{"formula": "YCu3P2", "sg": "P-3m1", "xc": "r²SCAN", "unit cell volume (Z = 1) [Å³]": 89.34}
{"formula": "MnZr4Te8", "sg": "C2/m", "xc": "r2SCAN+rVV10", "unit cell volume [Å³]": 741.3, "number of atoms in the cell": 26, "volume per atom [Å³]": 28.51}
{"formula": "LaGaOS2", "sg": "Pbcm", "xc": "r²SCAN", "cell volume V [Å³]": 371.4, "number of atoms in the cell": 20, "volume per atom [Å³]": 18.57}
{"formula": "ZrAgIn", "sg": "F-43m", "xc": "GAM", "unit cell volume (Z = 4) [Å³]": 290.7, "volume per atom [Å³]": 24.23}
{"formula": "ZrMo2Ni2B4", "sg": "Immm", "xc": "r²SCAN", "conventional cell volume [Å³]": 186.3, "number of atoms in the cell": 18, "volume per atom [Å³]": 10.35}
{"formula": "Sr2MgWO6", "sg": "I4/m", "xc": "PET-MAD-S 1.6 (machine-learned potential)", "unit cell volume (20 atoms) [Å³]": 247.3}
{"formula": "In4P3Sb", "sg": "P-43m", "xc": "GGA-PBEsol", "unit cell volume [Å³]": 220.4, "number of atoms in the cell": 8, "volume per atom [Å³]": 27.55}
{"formula": "SrGeF6", "sg": "Fm-3m", "xc": "GGA-PBEsol", "volume of the conventional unit cell [Å³]": 594.2, "number of formula units Z": 4}
{"formula": "La8P3Te4Se", "sg": "R-3m", "xc": "r2SCAN+rVV10", "conventional cell volume (hexagonal axes) [Å³]": 1469, "number of formula units Z": 3}
{"formula": "Ta2WMoCo8", "sg": "P3m1", "xc": "GGA-PBEsol", "volume of the conventional unit cell [Å³]": 142.8, "number of formula units Z": 1}
{"formula": "Ba2SrTi3O9", "sg": "P4/mmm", "xc": "rigid-ion Morse (force field)", "cell volume V [Å³]": 188.6, "number of formula units Z": 1}
{"formula": "LiMgRhAs", "sg": "F-43m", "xc": "GGA-PBEsol", "unit cell volume (16 atoms) [Å³]": 227.5}
{"formula": "LaCdPb", "sg": "P6_3mc", "xc": "PET-MAD-S 1.6 (machine-learned potential)", "unit cell volume (6 atoms) [Å³]": 170.9, "volume per atom [Å³]": 28.49}
{"formula": "Cu2PSe4", "sg": "I-42m", "xc": "r²SCAN", "unit cell volume [Å³]": 315.6, "number of formula units Z": 2}
{"formula": "Nb3V4Sn2", "sg": "P-3m1", "xc": "PET-MAD-S 1.6 (machine-learned potential)", "cell volume [Å³]": 148.4, "number of atoms in the cell": 9, "volume per atom [Å³]": 16.48}
{"formula": "Cd12S9TeSe2", "sg": "P31m", "xc": "Stillinger-Weber (force field)", "volume of the unit cell (Z = 1) [Å³]": 623.7}
{"formula": "PtAuGa4", "sg": "P4/mmm", "xc": "r²SCAN", "unit-cell volume [Å³]": 108.4, "number of formula units Z": 1}
{"formula": "Nb6ReAl", "sg": "Pm-3", "xc": "PET-MAD-S 1.6 (machine-learned potential)", "unit cell volume [Å³]": 139.4, "number of formula units Z": 1}
{"formula": "HfZr3O2", "sg": "C2/m", "xc": "GGA-PBEsol", "conventional cell volume [Å³]": 367.7, "number of atoms in the cell": 24}
{"formula": "CaPt2As", "sg": "I-42d", "xc": "PET-OMat-S (machine-learned potential)", "unit cell volume [Å³]": 410.9, "number of atoms in the cell": 16, "volume per atom [Å³]": 25.68}
{"formula": "Lu4Pt2CoNiSb4", "sg": "R3m", "xc": "MACE-MPA-0 (machine-learned potential)", "volume of the unit cell (hexagonal axes, Z = 3) [Å³]": 780.5, "volume per atom [Å³]": 21.68}
{"formula": "Cu3Au-type PdAu3", "xc": "EAM (force field)", "unit cell volume [Å³]": 65.57, "number of formula units Z": 1}
{"formula": "La3SbTe2", "sg": "Immm", "xc": "r2SCAN+rVV10", "volume of the unit cell [Å³]": 410.0, "number of formula units Z": 2}
{"formula": "Hg2In2Cl3", "sg": "P-1", "xc": "r2SCAN+rVV10", "cell volume [Å³]": 199.4, "number of atoms in the cell": 7}